* Ga2SeS4 (I4/m, No. 87): r²SCAN formation energy from the elements -0.51 eV/atom
* scandium zirconium nitride (Sc3Zr2N4) (R-3m, No. 166): HSE06 (remark: doubtful: it includes the strain energy of another functional's geometry) formation energy from the elements -1.79 eV/atom
* cesium lithium lead chloride (CsLiPbCl4) (P2_1/m, No. 11): r2SCAN+rVV10 formation energy from the elements -1.90 eV/atom
* CuW2CS2 (P3m1, No. 156): PBEsol formation energy from the elements -0.21 eV/atom
* Sn4AuCuMg2Ba4 (Imm2, No. 44): SOGGA11 formation energy from the elements -0.69 eV/atom
* chromium hafnium titanium oxide (CrHfTiO7) (Pbcm, No. 57): r2SCAN+rVV10 formation energy from the elements -2.80 eV/atom
* chromium manganese gallium nitride (CrMn2GaN) (P4/mmm, No. 123): r²SCAN formation energy from the elements -0.39 eV/atom
* Nb-Pd-Sn compound Nb2PdSn2 (I4/mmm, No. 139): r²SCAN formation energy from the elements -0.19 eV/atom
* Al6AsPS4 (C2/m, No. 12): PET-MAD-S 1.6 (machine-learned potential) formation energy from the elements -0.61 eV/atom
* Rb2TeBr5Cl (I4, No. 79): r2SCAN+D3(BJ)-ATM (remark: doubtful: it includes the strain energy of another functional's geometry) formation energy from the elements -1.40 eV/atom
* cubic BAs (F-43m): HSE06 formation energy from the elements -0.11 eV/atom
* SrAg6Si2 (P4/mmm): PET-OMAD-S (machine-learned potential) formation energy from the elements -0.17 eV/atom
* lithium scandium sulfide (LiScS2) (I4_1/amd, No. 141): r²SCAN formation energy from the elements -2.02 eV/atom
* calcium rhodium hydride (Ca3Rh2H) (C2/c, No. 15): r²SCAN formation energy from the elements -0.45 eV/atom
* NaMg6GaO8 (P4/mmm): r²SCAN formation energy from the elements -2.66 eV/atom
* lithium yttrium uranium selenide (Li3Y2USe6) (C2/m, No. 12): r²SCAN formation energy from the elements -1.83 eV/atom